- FeTa$_2$B$_2$ [No. 127], (201) facet, terminated by B over Ta: r²SCAN E$_{surf}$ 3.22 J m⁻²
- CrNaSi$_2$O$_6$ pyroxene, (11-1) facet, terminated by NaO over SiO: r²SCAN+U Δz of surface O (positive away from the slab center) -0.04 Å, Δz of surface Na (positive away from the slab center) 0.15 Å
- Na3Sr3Bi2P [P-62m]: r²SCAN+rVV10 formation energy per atom -0.93 eV per atom
- Cr$_4$V$_3$ [No. 148], under 7.5 GPa: optB88-vdW electronic DOS in a window of about ±0.4 eV centered on the Fermi energy 0.820 states/eV per atom
- TiGa$_2$MgO$_6$ [No. 146]: r²SCAN shifted to the HSE06 gap energy at which direct absorption first reaches 1 per micrometre 5.21 eV, calculated offset of the absorption onset above the band gap 0.11 eV, energy at which direct absorption first reaches 10 per micrometre 5.29 eV, linear absorption coefficient (direct transitions, 589 nm) 0.00 per μm, η$_{max}$ of an ideal 0.5 μm thick solar cell (direct transitions only) 0.0 %
- Cu$_4$YCa$_2$Ge$_4$ [No. 71]: r²SCAN G 58.7 GPa, tensile modulus 144 GPa, Poisson's ratio 0.23, calculated density 6.06 g/cm^3, bulk modulus of elasticity 87.9 GPa, A$_U$ 0.05
- Al$_2$ScYO$_6$ [No. 26]: r²SCAN calculated minimum direct energy gap 5.11 eV
- AgBr$_2$Cl$_5$ [No. 1]: HSE calculated minimum direct energy gap 2.70 eV, calculated E$_{gap}$ with SO coupling 2.51 eV
- Al$_2$EuGe [No. 62], (001) facet, terminated by Al over EuGe: r²SCAN Δz of surface Al (positive away from the slab center) -0.09 Å
- MnRb$_2$Se$_2$S [No. 2]: r²SCAN (remark: With all its spins parallel, the crystal lies 31 meV per spin above this order in r2SCAN+rVV10, which is far less than in the model. So its spins don't follow the model, and none of these values can be relied on) T$_N$ 48 K, mean-field critical temperature 525 K, Curie–Weiss temperature -409 K, spin wave (SW) bandwidth W$_{SW}$ 58 meV, maximum spin-wave velocity 34 km s⁻¹
- BiAg$_5$Te$_4$ [No. 59]: r²SCAN+rVV10 electron effective mass for density of states calculations 0.32 m0, effective DOS N$_c$ (T = 300 K) 4.5e+18 per cm³, energy separation to the next conduction band 0.68 eV, valence-band hole effective mass 0.16 m0, density of states effective mass of holes 1.0 m0, N$_V$ (300 K) 2.5e+19 per cm³
- Sr$_2$BaS$_3$ [No. 164], holes in the valence band: r²SCAN + spin-orbit coupling thermoelectric power at 300 K and a carrier density of 1e+18 cm⁻³ 552 μV/K, thermoelectric power at 300 K and a carrier density of 1e+19 cm⁻³ 357 μV/K, thermoelectric power at 300 K and a carrier density of 1e+20 cm⁻³ 182 μV/K, thermoelectric power at 300 K and a carrier density of 1e+21 cm⁻³ 69 μV/K
- RbO$_2$ (rubidium superoxide) [No. 15], (010) facet, t$_{film}$ = 4.5 Å: GGA-PBEsol electronic DOS in a window of about ±0.2 eV centered on the Fermi energy 1.682 states/eV per atom
- Sn$_2$Ni$_9$Zr [No. 123]: r²SCAN perceptual lightness L* 81, color coordinate a* 1, color parameter b* 9, chroma (C*$_{ab}$) 9
- Ir$_2$GaBiS$_6$ [No. 11], Bi-on-Ir antisite defect, 2e site (0.46, 0.25, 0.35): r²SCAN with HSE06 band edges (remark: further charges may be stable) PL FWHM (300 K, electron capture, initial charge +1) 0.22 eV
- Ca2V2Ni11Pd [I4/mmm], at 4 GPa: r²SCAN electronic DOS in a window of about ±0.4 eV centered on the Fermi energy 0.809 states/eV per atom
- MnPd4Al [Cmmm]: r²SCAN N(E$_F$) 0.28 per eV per atom
- Zr2Ni4GaSb [P-3m1]: r²SCAN Zr 4d contribution to N(E$_F$) in states per eV per Zr atom 0.70, Ni 3d contribution to N(E$_F$) in states per eV per Ni atom 0.52, Ga 4s contribution to N(E$_F$) in states per eV per Ga atom 0.018, Ga 4p contribution to N(E$_F$) in states per eV per Ga atom 0.22, Sb 5s contribution to N(E$_F$) in states per eV per Sb atom 0.017, Sb 5p contribution to N(E$_F$) in states per eV per Sb atom 0.36
- beta-gallium(III) selenide: GAM calculated largest gap near E$_F$ 1.279 eV, calculated HOMO-LUMO energy gap ΔE$_{HL}$ 1.279 eV [experimental value: band gap 2.04 eV (β, 77 K, indirect, electroabsorption)]
- AgP$_2$ (silver diphosphide) [No. 14], (100) facet, terminated by Ag over P: r²SCAN E$_{surf}$ 0.38 J m⁻²
- SrAgSF [P4/nmm], Ag vacancy: DD-RSH-CAM (remark: The perfect crystal gains by a distortion that a defect or a carrier set off in another calculation, so it is probably unstable at 0 K, and these numbers are for the undistorted form) trap level E$_t$ − E$_v$ (0/1−) 0.05 eV, trap depth E$_c$ − E$_t$ (0/1−) 3.07 eV
- CaGa2O4 [Pna21], at 600 K: r²SCAN cubic anharmonic force as a percentage of the harmonic force at classical thermal displacements 24, four-phonon percentage of the total scattering rate of heat-carrying phonons 24, 100 × κ$_C$/(κ$_P$ + κ$_C$) 59
- NbO2 [P21/c]: GW (G0W0 from r²SCAN) calculated minimum direct energy gap 1.24 eV, quasiparticle residue at the top of the valence band 0.69, QP renormalization factor Z$_{CBM}$ 0.73, calculated E$_{gap}$ with SO coupling 0.88 eV, calculated direct band gap with SOC 1.24 eV [experimental value: NbO2 (I41/a): band gap 0.88 eV]
- GaScLi$_2$Cl$_6$ [No. 146]: r²SCAN basal-plane hole effective mass 3.8 m0, c-axis hole effective mass 6.5 m0